Simulation summary

[r2SCAN, intrinsic part, bands filled at 300 K] Sb3Se2 (R-3m): spin Hall conductivity in r2SCAN with the spin along its own flow = 5 ħ/e S/cm, spin Hall conductivity in r2SCAN = 92 ħ/e S/cm
[r2SCAN, intrinsic part, bands filled at 300 K] Hf2Ge (P6_3/mmc, hexagonal) (remark: two meshes differ by 27): spin Hall conductivity in r2SCAN with the spin along its own flow = 43 ħ/e S/cm
[r2SCAN, intrinsic part, bands filled at 300 K] Al2Pt5O4 (P3m1, trigonal): spin Hall conductivity in r2SCAN with the spin along its own flow = 1014 ħ/e S/cm, spin Hall conductivity in r2SCAN = 631 ħ/e S/cm
[r2SCAN, intrinsic part, bands filled at 300 K] Pt4YCa3 (I4/mmm, tetragonal): spin Hall conductivity in r2SCAN with the spin along its own flow = 14 ħ/e S/cm, spin Hall conductivity in r2SCAN = 401 ħ/e S/cm